LDA run on YAgSSe (space group P21) finished: volume of the conventional unit cell (Z = 2) = 172.9 Å³, volume per atom = 21.61 Å³
r²SCAN run on Sr3MgGeP4 (space group P212121) finished: unit cell volume (36 atoms) = 936.7 Å³
r²SCAN run on KTl2AlF6 (space group Fm-3m) finished: conventional cell volume = 648.8 Å³, number of formula units Z = 4
PET-MAD-S 1.6 (machine-learned potential) run on K4HgAsP (space group R3m) finished: unit-cell volume (hexagonal axes, Z = 3) = 772.4 Å³
r²SCAN+rVV10 run on HgAs2O6 (space group P-31m) finished: volume of the conventional unit cell = 102.2 Å³, number of atoms in the cell = 9
SCAN+rVV10 run on delafossite silver aluminium oxide (space group R-3m) finished: unit cell volume (hexagonal axes) = 130.4 Å³, number of atoms in the cell = 12, volume per atom = 10.86 Å³
r²SCAN run on SrAg2SiTe3Se (space group P1) finished: cell volume (Z = 1) = 236.9 Å³, volume per atom = 29.61 Å³
r²SCAN+rVV10 run on LiSbTeO6 (space group R3) finished: unit cell volume (hexagonal axes, Z = 3) = 292.9 Å³, volume per atom = 10.85 Å³
r²SCAN run on LuCuSi (space group P63/mmc) finished: cell volume V (6 atoms) = 104.1 Å³, volume per atom = 17.36 Å³
LDA run on Hg2Al (space group P63mc) finished: volume of the unit cell (6 atoms) = 128.7 Å³
r²SCAN run on NaSnBi3 (space group P21/m) finished: volume of the unit cell = 328.4 Å³, number of atoms in the cell = 10, volume per atom = 32.84 Å³
r²SCAN run on LaFe4P2 (space group P42/mnm) finished: cell volume = 209.0 Å³, number of atoms in the cell = 14, volume per atom = 14.93 Å³
r²SCAN run on Sr2Ir4Ge3As (space group P-4m2) finished: cell volume V = 188.1 Å³, number of atoms in the cell = 10, volume per atom = 18.81 Å³
LDA run on copper monochloride (CuCl) (space group P4/nmm) finished: unit cell volume (Z = 2) = 68.17 Å³, volume per atom = 17.04 Å³
HSE run on Bi (space group I4/mmm) finished: unit cell volume (2 atoms) = 60.47 Å³, volume per atom = 30.23 Å³
LAK run on K2InScS4 (space group P-3m1) finished: cell volume V (8 atoms) = 191.4 Å³
r²SCAN run on Ni3CrTe4 (space group P-43m) finished: unit cell volume (Z = 1) = 181.8 Å³, volume per atom = 22.73 Å³
HSE run on AcLaTl2Se3S (space group Pm) finished: unit cell volume (8 atoms) = 263.6 Å³, volume per atom = 32.95 Å³
r²SCAN+U run on Rb6MnInO6 (space group P21) finished: cell volume V = 597.5 Å³, number of formula units Z = 2
vdW-DF2 run on Mg2PbGeP2As2 (space group C2) finished: unit cell volume = 446.7 Å³, number of formula units Z = 2
r²SCAN+SOC run on Nb3Ge2Sn (space group P3m1) finished: cell volume V = 260.9 Å³, number of atoms in the cell = 12, volume per atom = 21.74 Å³
GGA-PBE run on mercury difluoride (HgF2) (space group P42/mnm) finished: volume of the unit cell = 110.7 Å³, number of formula units Z = 2, volume per atom = 18.45 Å³
r²SCAN+rVV10 run on gray As (space group R-3m) finished: volume of the conventional unit cell (hexagonal axes) = 131.4 Å³, number of atoms in the cell = 6
r²SCAN run on Ge(TeO3)2 (space group P21) finished: unit cell volume (18 atoms) = 259.7 Å³
MACE-MPA-0 (machine-learned potential) run on In2GaAlSb4 (space group Pm) finished: unit cell volume = 263.3 Å³, number of formula units Z = 1
r²SCAN+rVV10 run on Pb2CdS3 (space group Pnma) finished: cell volume V = 611.8 Å³, number of atoms in the cell = 24
BEEF-vdW run on TaNbVSi6 (space group P2) finished: unit cell volume (Z = 1) = 126.3 Å³
r²SCAN run on Li2MnO2 (space group I212121) finished: volume of the unit cell = 200.4 Å³, number of atoms in the cell = 20, volume per atom = 10.02 Å³
PET-OMAD-S (machine-learned potential) run on Sn2GeSi5 (space group Cmm2) finished: unit cell volume = 376.4 Å³, number of atoms in the cell = 16, volume per atom = 23.53 Å³
r²SCAN+rVV10 run on La7SnCl12 (space group R-3) finished: cell volume V (hexagonal axes) = 1779 Å³, number of atoms in the cell = 60
r²SCAN run on Hf3Pt (space group Pm-3n) finished: unit cell volume = 154.8 Å³, number of formula units Z = 2
r²SCAN run on LuHfCN (space group P4/mmm) finished: conventional cell volume = 51.28 Å³, number of formula units Z = 1, volume per atom = 12.82 Å³